Simulation summary

Crystal  Space group  Theory  Remark  Magnetic moment [μB per formula unit]
VCl3  R-3  vdW-DF2  -  2.0
Tm2Cd6Zn  P-1  r2SCAN  4f moments left out  0.00
FeCoAl4  P4/mmm  r2SCAN  -  0.00
Ag4Lu  I4/m  r2SCAN  -  0.00